First-principles data

Within r2SCAN+D3(BJ), Ti<sub>2</sub>W<sub>2</sub>C<sub>3</sub> (R-3m) is found to have a volume of the conventional unit cell (hexagonal axes) of 237.7 Å³ and a number of formula units Z of 3.
Within EAM (force field), PdFe<sub>6</sub> (C2/m) is found to have a volume of the conventional unit cell of 168.2 Å³ and a number of atoms in the cell of 14.
TbMn<sub>6</sub>Sn<sub>4</sub>Ge<sub>2</sub> (P6/mmm) was studied in r2SCAN meta-GGA, where its volume of the conventional unit cell (13 atoms) equals 233.0 Å³.
Within BEEF-vdW, Li<sub>2</sub>SnGeSe<sub>2</sub>S<sub>2</sub> (Cm) is found to have a volume of the conventional unit cell of 382.0 Å³, a number of formula units Z of 2 and a volume per atom of 23.88 Å³.